DFT results

1. AgCrTiSe4 (Ima2, No. 46): r2SCAN shifted to the HSE06 gap calculated onset above band gap 0.01 eV, onset of direct absorption at 10 per μm 1.09 eV, direct absorption at 589 nm 26 per μm, efficiency of an ideal solar cell 0.5 μm thick by direct absorption 17.8 %
2. MoW6 (C2/m, No. 12): r²SCAN formation energy 0.00 eV/atom
3. InAlN2 (I-42d, No. 122), In-site Tb: r2SCAN with HSE06 band edges (remark: 4f levels left out) transition level above valence band (+1/0) 0.14 eV, transition level below conduction band (+1/0) 2.39 eV
4. Cd3In2GaP3Se3 (Cm), at 1 GPa: HSE06 longest distance from Cd to its first shell of neighbours 2.653 Å, change in volume -1.566 %
5. LaMgAg (P-62m, No. 189): r²SCAN field gradient Vzz (La) -2.05 ×10²¹ V/m², field gradient's asymmetry (La) 0.66, quadrupole coupling size (La) 10.2 MHz, highest NQR line (La) 2.09 MHz, field gradient Vzz (Mg) -0.20 ×10²¹ V/m², field gradient's asymmetry (Mg) 0.52
6. Sc2ZrAlO (P4/mmm, No. 123): r²SCAN volume 16.9 Å³/atom
7. Y2ZrAs3 (I4/mmm, No. 139): MACE-MPA-0 (machine-learned potential) lowest optical phonon at the zone centre (negative if imaginary) 74.61 cm⁻¹
8. antiperovskite Li3OBr (Pm-3m): r²SCAN energy above hull 40 meV/atom, cohesive energy 3.63 eV/atom, density 3.14 g/cm³
9. BaPd5Al2 (Immm, No. 71): r²SCAN field gradient Vzz (Ba) 8.79 ×10²¹ V/m², field gradient's asymmetry (Ba) 0.07, quadrupole coupling size (Ba) 50.2 MHz, highest NQR line (Ba) 25.1 MHz, field gradient Vzz (Al) -1.43 ×10²¹ V/m², field gradient's asymmetry (Al) 0.60
10. Ra3In2Bi4 (C2/m, No. 12): r2SCAN+rVV10 plasma frequency 1.14 eV, rms Fermi velocity 3.91 ×10⁵ m/s, resistivity times mean free path 158 ×10⁻¹⁶ Ω m², lowest plasma frequency 0.76 eV, highest plasma frequency 1.40 eV, resistivity times mean free path along best axis 106 ×10⁻¹⁶ Ω m²
11. Ir5Pt (P4/mmm, No. 123), (1 0 1) facet, d_slab = 10.6 Å: HISS work function 5.14 eV
12. Al8C3N4 (R3m, No. 160), neutral N vacancy: r²SCAN change of the net moment by a vacancy 0.00 μB
13. Be2CdSSe2 (Cmc21, No. 36), cell parameters taken from Be2ZnSSe2: PBE0 calculated band gap 4.55 eV
14. Sc3Sb2S (P-3m1, No. 164): r²SCAN bulk modulus 78 GPa
15. CaMn(CO3)2 (R-3, No. 148): r2SCAN+U rms displacement along one axis at 0 K (Ca) 0.050 Å, rms displacement along one axis at 0 K (Mn) 0.045 Å, rms displacement along one axis at 0 K (C) 0.052 Å, rms displacement along one axis at 0 K (O) 0.063 Å
16. V5W3Pd4 (I4mm, No. 107), I4mm-ordered, unlike-pair fraction 50%: r²SCAN formation energy -0.04 eV/atom
17. Zr2Al4C5 (R-3m): r²SCAN mean phonon frequency (Zr) 202 cm-1, mean phonon frequency (Al) 363 cm-1, mean phonon frequency (C) 583 cm-1
18. CaSnS2 (P21/m, No. 11), conduction-band electrons: HSE06 with spin–orbit coupling Seebeck coefficient at 300 K (doping 1e+18 per cm³) -315 μV/K, Seebeck coefficient at 300 K (doping 1e+19 per cm³) -140 μV/K, Seebeck coefficient at 300 K (doping 1e+20 per cm³) -45 μV/K
19. ErBi2O4Br (P4/mmm, No. 123): r²SCAN static dielectric constant 23.0
20. MnCuZnP2 (P21, No. 4): r2SCAN+rVV10 largest atomic moment 3.41 μB, magnetisation 0.00 T, size of the spin polarisation at Fermi level 0.00 %, lead of parallel spins over the best other order -32 meV per magnetic atom
21. La2NCl (R-3m): r²SCAN plasma frequency 2.58 eV, rms Fermi velocity 4.78 ×10⁵ m/s, resistivity times mean free path 39.9 ×10⁻¹⁶ Ω m², lowest plasma frequency 0.88 eV, highest plasma frequency 3.10 eV, resistivity times mean free path along best axis 28.7 ×10⁻¹⁶ Ω m²
22. SnRuTe (P21/c, No. 14): r²SCAN nearest neighbours (Sn–Ru) 2.63 Å, nearest neighbours (Ru–Te) 2.64 Å
23. 312 MAX phase Ti3SnC2: r²SCAN reflectance (450 nm) 46 %, reflectance (550 nm) 48 %, reflectance (633 nm) 47 %, reflectance (650 nm) 47 %
24. La5AgS8 (I-4, No. 82): r2SCAN+rVV10, with faces that a learned potential relaxed and DFT didn't formation energy of a 5 nm particle, from slabs that a learned potential relaxed and DFT didn't -2.102 eV per atom
25. Ag2HgAuI6 (P1, No. 1): r2SCAN+rVV10 sizes of spin moments (with spin-orbit coupling, Au) 0.24 μB
26. Zn2Sn2As3N (C2), As vacancy, site 2a at 0 0.73 0, in equilibrium with the phases into which the crystal would decompose: r2SCAN with HSE06 band edges (remark: further charges may be stable) formation energy with Fermi level at valence band top (charge +1) 0.56 eV
27. LaFe2Ga2C (P4/mmm, No. 123): r²SCAN interband ε2 (3 eV) 14, interband ε2 (5 eV) 10
28. KAuPuS3 (Cmcm, No. 63): r2SCAN+rVV10 distance to the next valence band of its spin 0.23 eV
29. Cd3TeS2 (C2, No. 5): optB88-vdW volume 25.8 Å³/atom
30. K2Se (dipotassium selenide) (Fdd2, No. 43): PBEsol (remark: without LO-TO splitting) highest zone-center phonon 155 cm-1
31. Im-3m W(111) on P21/c BaO2H2(10-1): r2SCAN+rVV10 (remark: this method failed a lab check: work of separation) work of separation 1.95 J/m²
32. MnSn2Te4 (R-3m, No. 166): r2SCAN+rVV10 density 6.39 g/cm³, energy above competing phases 1 meV/atom, cohesive energy 3.25 eV/atom, states at Fermi level 0.35 per eV per atom